Simulation summary

Ba3TiO5 in I4/mcm, holes by r²SCAN + SOC → Seebeck coefficient at 300 K (doping 1e+18 per cm³) 730 μV/K, Seebeck coefficient at 300 K (doping 1e+19 per cm³) 532 μV/K, Seebeck coefficient at 300 K (doping 1e+20 per cm³) 337 μV/K, Seebeck coefficient at 300 K (doping 1e+21 per cm³) 155 μV/K